Calculations on a scandium dopant on a hafnium site (ScHf) in Hf16.67Si16.67O66.67 glass (mean over sites, Fermi level at the valence band's top, against hcp Sc and hcp Hf) with r²SCAN (remark: the same calculation in HSE06 failed its lab check; a learned potential made the glass) yield a defect formation energy (q = 0) of 2.54 eV and a defect formation energy (q = -1) of 2.99 eV.

Calculations on B on In's site in amorphous In2O3 (mean over sites, Fermi level at the valence band's top, against α-rhombohedral B and tetragonal In) with r²SCAN (remark: the same calculation in HSE06 failed its lab check; a learned potential made the glass) yield a defect formation energy (q = +1) of -1.61 eV and a defect formation energy (q = 0) of -1.37 eV.

Calculations on a titanium dopant on a tin site (TiSn) in Sn33.33O66.67 glass (mean over sites, Fermi level at the valence band's top, against ω-Ti and grey Sn) with r²SCAN (remark: the same calculation in HSE06 failed its lab check; a learned potential made the glass) yield a defect formation energy (q = +1) of -4.48 eV and a defect formation energy (q = 0) of -4.29 eV.

Calculations on a calcium dopant on a silicon site (CaSi) in Si42.86N57.14 glass (at.%) (mean over sites, Fermi level at the valence band's top, against fcc Ca and Si) with r²SCAN (remark: the same calculation in HSE06 failed its lab check in oxides; a learned potential made the glass) yield a defect formation energy (q = 0) of 1.97 eV, a defect formation energy (q = -1) of 2.70 eV and a defect formation energy (q = -2) of 3.47 eV.

With r²SCAN, we obtain for a zinc dopant on an aluminum site (ZnAl) in Al25Hf12.5O62.5 glass (mean over sites, Fermi level at the valence band's top, against hcp Zn and fcc Al) (remark: the same calculation in HSE06 failed its lab check; a learned potential made the glass) a defect formation energy (q = 0) of 6.04 eV and a defect formation energy (q = -1) of 6.51 eV.

With r²SCAN, we obtain for O vacancy in amorphous Nb2O5 (mean over sites, Fermi level at the valence band's top, against O2 molecules) (remark: the same calculation in HSE06 failed its lab check; a learned potential made the glass) a defect formation energy (q = +2) of -1.88 eV, a defect formation energy (q = +1) of 1.13 eV and a defect formation energy (q = 0) of 4.04 eV.

With HSE06, we obtain for a neutral vacancy on the oxygen sublattice (VO) in CaO (q=0) (remark: this method missed its lab check) an E_f (μ = 1/2 E(O2), free molecule) of 6.87 eV.

With r²SCAN, we obtain for an interstitial copper atom (Cu_i) in Ga40O60 glass (mean over sites, Fermi level at the valence band's top, against fcc Cu) (remark: the same calculation in HSE06 failed its lab check; a learned potential made the glass) a defect formation energy (q = +3) of -1.41 eV, a defect formation energy (q = +2) of -1.87 eV, a defect formation energy (q = +1) of -0.68 eV and a defect formation energy (q = -1) of 5.72 eV.

With HSE06, we obtain for a chlorine dopant on an oxygen site (ClO) in Ge33.33O66.67 glass (mean over sites, Fermi level at the valence band's top, against Cl2 molecules and O2 molecules) (remark: this method failed its lab check; a learned potential made the glass; the carrier often lies away from the defect) a defect formation energy (q = 0) of 3.07 eV and a defect formation energy (q = -1) of 6.81 eV.

Calculations on an interstitial magnesium atom (Mg_i) in La18.18Si18.18O63.64 glass (mean over sites, Fermi level at the valence band's top, against hcp Mg) with r²SCAN (remark: the same calculation in HSE06 failed its lab check; a learned potential made the glass) yield a defect formation energy (q = +2) of -6.74 eV, a defect formation energy (q = +1) of -2.83 eV and a defect formation energy (q = 0) of 0.91 eV.

With r²SCAN, we obtain for an interstitial boron atom (B_i) in Zn20Sn20O60 glass (mean over sites, Fermi level at the valence band's top, against α-rhombohedral B) (remark: the same calculation in HSE06 failed its lab check; a learned potential made the glass; only 3 of 6 sites gave a value) a defect formation energy (q = +1) of -4.16 eV.

Calculations on an oxygen interstitial (O_i) in Sr20Ti20O60 glass (mean over sites, Fermi level at the valence band's top, against O2 molecules) with r²SCAN (remark: the same calculation in HSE06 failed its lab check; a learned potential made the glass) yield a defect formation energy (q = +1) of -0.22 eV, a defect formation energy (q = 0) of 0.30 eV, a defect formation energy (q = -1) of 1.80 eV and a defect formation energy (q = -2) of 2.67 eV.

Calculations on Si on Ga's site in amorphous InGaZnO4 (mean over sites, Fermi level at the valence band's top, against Si and α-Ga) with r²SCAN (remark: the same calculation in HSE06 failed its lab check; a learned potential made the glass) yield a defect formation energy (q = +1) of -4.32 eV.

Calculations on a neutral vacancy on the fluorine sublattice (VF) (on the site with bonds of Y 2.29, Y 2.30, Y 2.50 Å) in YF3 (orthorhombic, q=0, unpaired electrons: 1) with HSE06 (remark: not checked against measurements) yield an E_f (μ = 1/2 E(F2), free molecule) of 6.73 eV.

Calculations on interstitial Ni in amorphous Ta2O5 (mean over sites, Fermi level at the valence band's top, against fcc Ni) with r²SCAN (remark: the same calculation in HSE06 failed its lab check; a learned potential made the glass) yield a defect formation energy (q = +3) of -4.39 eV, a defect formation energy (q = +2) of -3.86 eV, a defect formation energy (q = +1) of -1.42 eV and a defect formation energy (q = 0) of 1.86 eV.